Calculated properties

| compound | symmetry | method | remark | result |
|---|---|---|---|---|
| orthorhombic Ag₃PTe₄ | Pmn2₁, No. 31 | r²SCAN+rVV10 | - | unit cell volume 475.2 Å³; number of formula units Z 2; volume per atom 29.70 Å³ |
| tetragonal GeSe₂ (germanium diselenide) | I4̄2d, No. 122 | PET-OMAD-S (machine-learned potential) | - | unit cell volume 319.6 Å³; number of formula units Z 4 |
| tetragonal LaMn₂Si₂ (lanthanum manganese silicide) | I4/mmm, No. 139 | DFT-PBE | - | unit cell volume (10 atoms) 171.1 Å³ |
| hexagonal intermetallic PtNiGa | P6₃/mmc, No. 194 | MACE-MPA-0 (machine-learned potential) | - | unit cell volume 81.54 Å³; number of atoms in the cell 6; volume per atom 13.59 Å³ |
| PrCuSb2 | P4/nmm | MACE-MPA-0 (machine-learned potential) | - | unit cell volume 197.2 Å³; number of atoms in the cell 8 |
| tetragonal MgSiSb₂ | I4̄2d, No. 122 | DFT-HSE06 | - | unit cell volume (16 atoms) 480.8 Å³; volume per atom 30.05 Å³ |
| chalcopyrite lithium indium telluride | - | DFT-PBE | - | unit cell volume 543.0 Å³; number of formula units Z 4; volume per atom 33.94 Å³ |
| monoclinic Ta₂V₃C₄ (tantalum vanadium carbide) | C2/m, No. 12 | DFT (LDA) | - | unit cell volume (Z = 2) 184.1 Å³ |
| tetragonal Ga₂SrPo₄ | I422, No. 97 | DFT-PBEsol | - | unit cell volume 473.9 Å³; number of formula units Z 2; volume per atom 33.85 Å³ |
| beta-magnesium arsenide | P3̄m1, No. 164 | DFT-PBE | - | unit cell volume (Z = 1) 109.6 Å³ |
| orthorhombic La₂Se₃S | Imm2, No. 44 | MACE-MPA-0+D3(BJ) (machine-learned potential) | - | unit cell volume 332.0 Å³; number of formula units Z 2; volume per atom 27.67 Å³ |
| monoclinic Rb₂BaCd₂S₄ (rubidium barium cadmium sulfide) | C2/m, No. 12 | DFT-PBEsol | - | unit cell volume 536.8 Å³; number of atoms in the cell 18 |
| tetragonal intermetallic BaSrZn₂ | P4/mmm, No. 123 | rMS-RPBEl | - | unit cell volume 133.1 Å³; number of formula units Z 1; volume per atom 33.28 Å³ |
| cubic double perovskite AlSr₂SbO₆ | - | DFT-PBE | - | unit cell volume 485.4 Å³; number of formula units Z 4 |
| beta-indium monoselenide | - | PET-MAD-S 1.6+D3(BJ) (machine-learned potential) | - | unit cell volume (Z = 4) 235.5 Å³ |
| tetragonal Mo₂PrSi₂C | P4/mmm, No. 123 | DFT-r2SCAN | - | unit cell volume 97.08 Å³; number of atoms in the cell 6; volume per atom 16.18 Å³ |
| L21 MnNi₂Ge | - | DFT-r2SCAN | - | unit cell volume 191.8 Å³; number of atoms in the cell 16 |
| tetragonal HfCo₂Si₂ (hafnium cobalt silicide) | I4/mmm, No. 139 | PET-OMAD-S (machine-learned potential) | - | unit cell volume (Z = 2) 129.8 Å³ |
| cubic tungsten carbide | - | DFT-r2SCAN | - | unit cell volume 83.12 Å³; number of atoms in the cell 8 |
| hexagonal intermetallic CaNi | P6₃/mmc, No. 194 | DFT-HSE06 | - | unit cell volume (4 atoms) 87.65 Å³ |
| CsRbAgAuSSe | P1 | DFT-PBEsol | doubtful: it relaxed to a cell whose proportions differ from the given one's by over 8% | unit cell volume (6 atoms) 217.6 Å³ |
| Zr3SnC2Sb | P21/m | DFT-r2SCAN | - | unit cell volume (14 atoms) 256.2 Å³ |
| monoclinic Sn₃N₂P₂ | P2₁/m, No. 11 | DFT-PBEsol | - | unit cell volume (14 atoms) 279.4 Å³; volume per atom 19.95 Å³ |
| palmierite-type strontium orthovanadate | - | PET-OMat-S (machine-learned potential) | - | unit cell volume (hexagonal axes) 574.3 Å³; number of formula units Z 3 |
| trigonal Hf₂Ti₃VN₆ (hafnium titanium vanadium nitride) | P3̄m1, No. 164 | DFT-PBEsol | - | unit cell volume 118.5 Å³; number of formula units Z 1 |
| orthorhombic intermetallic Pt₄CuAgGa₂ | Cmmm, No. 65 | DFT-r2SCAN | - | unit cell volume (Z = 2) 234.5 Å³ |
| RbSiN2H | Cmce | r²SCAN+rVV10 | - | unit cell volume 530.4 Å³; number of formula units Z 8 |
| tetragonal U₃Co₄Ge₇ (uranium cobalt germanide) | I4/mmm, No. 139 | DFT-r2SCAN | - | unit cell volume 469.3 Å³; number of formula units Z 2 |
| cubic LiBiSe₂ (lithium bismuth selenide) | Fd3̄m, No. 227 | r²SCAN+rVV10 | - | unit cell volume (64 atoms) 1530 Å³ |
| hexagonal intermetallic SrPd₂Al₃ | P6/mmm, No. 191 | DFT-HSE06 | - | unit cell volume 113.6 Å³; number of atoms in the cell 6 |
| orthorhombic LaMn₂Ge₂ (lanthanum manganese germanide) | Fmmm, No. 69 | HSEsol | - | unit cell volume 399.3 Å³; number of atoms in the cell 20 |
| tetragonal Cu₅WSi₄ (copper tungsten silicide) | P4/mmm, No. 123 | DFT-r2SCAN | - | unit cell volume (Z = 1) 129.0 Å³ |